First-principles data

crystal, space group, method, mean distance from Sn to its 6 nearest neighbours [Å], mean distance from Ge to its 6 nearest neighbours [Å]
SnGeMnTe4, Cm, r²SCAN, 3.068, 3.013